PdSeTe2Y4 (#10) by r²SCAN+rVV10 -> distance to the convex hull 36 meV per atom, cohesive energy of the solid 5.20 eV per atom, DOS at the Fermi level 0.54 per eV per atom, unrenormalized Sommerfeld coefficient γ_0 10.16 mJ/(mol K²), calculated density 6.20 g/cm^3, formation energy per atom including spin-orbit coupling -1.504 eV per atom
Ge14NiSi17 (#6) by r²SCAN -> distance to the convex hull 79 meV per atom, cohesive energy of the solid 4.28 eV per atom, DOS at the Fermi level 0.07 per eV per atom, unrenormalized Sommerfeld coefficient γ_0 5.1 mJ/(mol K²), calculated density 3.85 g/cm^3